{"compound": "ordered Mg0.5Zn0.5S", "space_group": "Cm, no. 8", "method": "r2SCAN", "nearest-neighbour Zn–S distance [Å]": 2.33, "nearest-neighbour Mg–S distance [Å]": 2.42}
{"compound": "La2TaIr4Ge3", "space_group": "P-4m2, no. 115", "method": "r2SCAN", "elastic shear modulus [GPa]": 54.9, "elastic modulus (E) [GPa]": 148, "Poisson's ratio ν": 0.35, "D_calc [g/cm3]": 12.6, "incompressibility K [GPa]": 165, "universal anisotropic index": 0.14}